Simulation summary

Q: What does DFT (r2SCAN) give for Ca$_3$Ni$_2$Cu$_2$Sb$_4$ (P-3m1)?
A: The density of states at the Fermi level with spin-orbit coupling is 0.47 per eV per atom.

Task: estimate the DFT (r2SCAN) result for Sc$_3$Au$_4$Zn$_2$In$_2$ (P-3m1).
Answer: density of states at the Fermi level with spin-orbit coupling 0.53 per eV per atom

Q: What does DFT (r2SCAN) give for Ba$_2$Au$_4$In$_3$Bi (P-4m2)?
A: The density of states at the Fermi level with spin-orbit coupling is 0.63 per eV per atom.

Task: estimate the DFT (r2SCAN) result for Hf$_4$TiPd (P4/mmm).
Answer: density of states at the Fermi level with spin-orbit coupling 1.09 per eV per atom

Task: estimate the DFT (r2SCAN) result for VW$_5$Mo$_2$ (I4/mmm).
Answer: density of states at the Fermi level with spin-orbit coupling 0.41 per eV per atom

Q: What does DFT (r2SCAN) give for Zr$_6$PtSb$_2$ (P-62m)?
A: The density of states at the Fermi level with spin-orbit coupling is 0.64 per eV per atom.

Task: estimate the DFT (r2SCAN) result for Hf$_2$Co$_2$Pt$_2$ZnAl (P-4m2).
Answer: density of states at the Fermi level with spin-orbit coupling 0.27 per eV per atom and atomization energy per atom with SOC 5.35 eV/atom

Q: What does DFT (r2SCAN) give for ordered Hf$_{1.5}$Zr$_{1.5}$Pt$_2$ (Pm)?
A: The density of states at the Fermi level with spin-orbit coupling is 0.93 per eV per atom and the atomization energy per atom with SOC is 6.44 eV/atom.